First-principles data

formula; symmetry; system; theory; result
CBr4 phase II; -; pressurized to 2 GPa; DD-RSH-CAM; calculated minimum direct energy gap 4.863 eV
Ru3Ga; Fm-3m; -; r2SCAN+rVV10; magnetic moment per atom 0.65 μB/atom
Hf2O3Se; P-1; -; r2SCAN+rVV10; "D_calc 9.19 g/cm^3; E_compound − E_competing phases 76 meV atom⁻¹; E_coh 7.31 eV atom⁻¹"
(001) rock-salt BaO surface; -; -; r2SCAN meta-GGA; surface energy 0.39 J m⁻²
Sc5PS4; Immm; -; r2SCAN meta-GGA; "Im ε_inter at ħω = 3 eV 3.1; Im ε_inter at ħω = 5 eV 6.1"
Ag; Fm-3m; -; r2SCAN meta-GGA; electronic density of states at the Fermi level N(E_F) 0.26 per eV per atom
NbFeGa; Imma; -; r2SCAN meta-GGA; magnetic moment per atom 0.78 μB/atom
inverse spinel MgIn2O4; Imma; holes; HSE06+SOC; "S at carrier concentration 1e+18 cm⁻³ and T = 600 K 849 μV K⁻¹; S at carrier concentration 1e+19 cm⁻³ and T = 600 K 651 μV K⁻¹; S at carrier concentration 1e+20 cm⁻³ and T = 600 K 453 μV K⁻¹; S at carrier concentration 1e+21 cm⁻³ and T = 600 K 261 μV K⁻¹"
Au2SeBr3; P-1; -; r2SCAN+rVV10; "average Bader volume of Au 23.0 Å³; average Bader volume of Se 22.4 Å³; average Bader volume of Br 32.8 Å³"
Ta4Nb3Fe; P4/mmm; -; r2SCAN meta-GGA; "principal component of the electric field gradient at the iron site -4.15 ×10²¹ V/m²; quadrupole asymmetry parameter for iron 0.00"
Li2IrPdN; P4/mmm; -; r2SCAN meta-GGA; "colour parameter L* 82; a* -6; b* 0.00; C* (CIELAB color) 6"
Fe5PbAl4; P4/mmm; -; DFT (PBEsol); magnetic moment per atom 0.60 μB/atom